DFT results

Compound; Symmetry; Case; Method; Electronic specific heat coefficient [mJ/(mol K²)]
ErCoC; P42/mmc; -; PBEsol+DMFT; 16.554
Ti2Ta2Zn; Fmmm; (001) surface, 11.0 Å film; PBEsol+DMFT; 16.185
intermetallic Y3ZrIr2Rh2; P4mm; -; PBEsol+DMFT; 9.528
LaCoPdP2; P4/nmm; -; PBEsol+DMFT; 4.745
intermetallic Cr3Co5; Cmmm; -; PBEsol+DMFT; 49.104
(0001) D019 Co3Pt surface; P6_3/mmc; 6.1 Å film; PBEsol+DMFT; 116.56
calcium ruthenium trioxide (CaRuO3); -; (001) surface slab, about 8 Å thick, with S for the outermost O; PBEsol+DMFT; 18.855
lanthanum iron silicide (LaFeSi2); Cmcm; (100) face, 6.2 Å film; PBEsol+DMFT; 25.736
nickel aluminum sulfide (Ni5AlS2); I4/mmm; -; PBEsol+DMFT; 14.648
yttrium manganese gallium carbide (YMn2Ga2C); P4/mmm; -2% uniaxial strain along [100]; PBEsol+DMFT; 48.798
nickel aluminum phosphide (Ni12AlP3); P4/mmm; -; PBEsol+DMFT; 26.30
VPt3; Pm-3m; +2% uniaxial strain along [111], other dimensions held; PBEsol+DMFT; 44.44
intermetallic MgTiFe4; F-43m; -; PBEsol+DMFT; 66.36
intermetallic Y3Ni2CuAl3; P-62m; -; PBEsol+DMFT; 14.571
intermetallic Ni2CuSn; P4/mmm; -; PBEsol+DMFT; 6.712
WMoPd4; P4/mmm; -; PBEsol+DMFT; 11.238